* K2BeSnS4 (space group I-4): r2SCAN+rVV10 average atomic basin volume of potassium from Bader analysis 21.0 Å3, average atomic basin volume of beryllium from Bader analysis 2.1 Å3, average atomic basin volume of tin from Bader analysis 18.6 Å3, average atomic basin volume of sulfur from Bader analysis 33.1 Å3
* Ra₂MgMoO₆ (space group Fm3̄m), at a temperature of 300 K: DFT-r2SCAN median phonon MFP for thermal transport 59 nm, median group velocity of heat-carrying phonons 2.7 km/s, median τ of heat-carrying phonons 19 ps
* MgRuGa (space group Cmcm): r2SCAN-L formation energy per atom -0.24 eV per atom
* Ca₃SbBrCl₂ (space group P4/mmm): DFT-PBEsol formation energy per atom -1.87 eV per atom
* SrRh4Sb12 (space group Im-3): DFT-r2SCAN Bader partial charge averaged over Sr sites 1.40 e, Bader partial charge averaged over Rh sites -0.61 e, Bader partial charge averaged over Sb sites 0.09 e
* elpasolite Rb₂NaCrF₆: r2SCAN+U root-mean-square displacement of Rb along one axis at 0 K 0.048 angstrom, root-mean-square displacement of Na along one axis at 0 K 0.061 angstrom, root-mean-square displacement of Cr along one axis at 0 K 0.040 angstrom, root-mean-square displacement of F along one axis at 0 K 0.067 angstrom
* CrRh₂ (space group I4/mmm): DFT-r2SCAN unscreened plasma energy of the conduction electrons 5.34 eV, lowest plasmon excitation energy 9.38 eV, quasi-static Q_LSPR (−ε1/ε2) at 633 nm 0.37, solar absorptance at zero transmittance 27 %, visible light transmittance of a 10 nm film 11 %, ⟨ε2^inter⟩ (800–2500 nm) 76
* La₄SbSeS₂ (space group P2/m): r2SCAN+rVV10 R at λ = 450 nm 27 %, R at λ = 550 nm 22 %, R at λ = 633 nm 15 %, R at λ = 650 nm 15 %
* K₂Mn₂VO₄(AsO₄) (space group R3): r2SCAN+U magnetization M 0.00 Bohr magnetons per atom
* Na₂HgGeTeSSe₂ (space group P1): DFT-PBEsol V/N 26.6 Å³/atom
* MgMn₄Si₈O₂₂ (space group P1): r2SCAN+U formation energy per atom -2.79 eV per atom
* NiSb₂ contact to SiGe(001): r2SCAN with HSE06 band edges (remark: this method failed its lab check) ΦBn 0.78 eV, ΦBp 0.25 eV
* CrB-type manganese monoboride, j: 0.6, double counting: fixed, bands: r2scan, kelvin: 600: r2SCAN+DMFT at 600 K with J = 0.6 eV and a fixed double counting magnetic-ion share of the DMFT DOS at the gap edge where that share is smaller (0 if gapless or if a wide band sets the gap) 0.00 %
* crystalline W on ZrO₂, with 4.5 interfacial O atoms per nm²: r2SCAN with HSE06 band edges (remark: a learned potential made the glass; doubtful) ΦBp 3.574 eV
* B-tantalum pentoxide, Er substituting for Ta: DFT-HSE06 (remark: further charges may be stable) E_ZPL (electron capture, initial charge -1) 3.57 eV, reorganization energy for electron capture by the q = -1 defect 1.64 eV, mean energy of the phonons coupled to electron capture by a center of charge -1 51 meV, lower bound to the Huang-Rhys S factor for electron capture at a centre in charge state -1 32.3, classical barrier for electron capture by multiphonon emission at a center of charge -1 0.57 eV, PL peak position for radiative electron capture by the -1 charge state 1.93 eV
* Pt₆Cu₅ (space group P1): DFT-r2SCAN Pt 5d PDOS at EF (states/eV/Pt atom) 0.85, Cu 3d PDOS at EF (states/eV/Cu atom) 0.21